the Boltzmann equation for a metal (on r²SCAN's electron-phonon coupling, with PBEsol's spin-orbit correction) predicts that HfTi2B6 [P6/mmm] has a mean free path of electrons at 300 K in r2SCAN, with any correction for spin-orbit coupling of 36.3 nm, a phonon-limited resistivity at 300 K in r2SCAN, with any correction for spin-orbit coupling of 7.30 μΩ cm, a resistivity at 300 K of a square wire 8 nm wide in r2SCAN, with any correction for spin-orbit coupling of 29.1 μΩ cm, a Drude lifetime of the electrons at 300 K in r2SCAN, with any correction for spin-orbit coupling of 46.4 fs, a ratio of the highest to the lowest resistivity by direction in r2SCAN, with any correction for spin-orbit coupling of 1.41 and a phonon-limited resistivity at 300 K along the best direction in r2SCAN, with any correction for spin-orbit coupling of 6.59 μΩ cm.
phonons alone in r²SCAN, at 300 K gives Mo3B2 [P4/mbm] a mean free path of electrons at 300 K in r2SCAN, with any correction for spin-orbit coupling of 4.5 nm and a phonon-limited resistivity at 300 K in r2SCAN, with any correction for spin-orbit coupling of 21.53 μΩ cm.
phonons alone in r²SCAN, at 300 K predicts that Zr3GeO [Cmcm] has a mean free path of electrons at 300 K in r2SCAN, with any correction for spin-orbit coupling of 6.9 nm and a phonon-limited resistivity at 300 K of 41.74 μΩ cm.
phonons alone in r²SCAN, at 300 K gives LiPd [P-6m2] a mean free path of electrons at 300 K in r2SCAN, with any correction for spin-orbit coupling of 41.9 nm and a phonon-limited resistivity at 300 K in r2SCAN, with any correction for spin-orbit coupling of 3.00 μΩ cm.
phonons alone in r²SCAN, at 300 K gives Sr2Pd6As5 [I4/mmm] a mean free path of electrons at 300 K in r2SCAN, with any correction for spin-orbit coupling of 3.1 nm and a phonon-limited resistivity at 300 K of 51.79 μΩ cm.